Calculated properties

[r2SCAN] hexagonal Nb₅Al₃B in P6₃/mcm (remark: metallic, and in good metals electrons carry most of the heat): bulk over shear modulus = 1.47, longitudinal sound speed = 7.11 km/s, transverse sound speed = 4.25 km/s, mean sound speed = 4.71 km/s, Debye temperature = 557 K, minimum lattice thermal conductivity = 1.4 W/(m K)
[r2SCAN] monoclinic CsCu₃MnSe₄ in P2₁/m: quadrupole coupling size (Mn) = 17.5 MHz, highest NQR line (Mn) = 5.23 MHz
[r2SCAN+rVV10] PuSbTe in P4/nmm: sizes of spin moments (with spin-orbit coupling, Pu) = 4.77 μB
[Meep, on r2SCAN] hexagonal YNiZn in P6̄2m: wire-grid extinction ratio at 248 nm = 19.5 dB, wire-grid transmittance at 248 nm = 43 %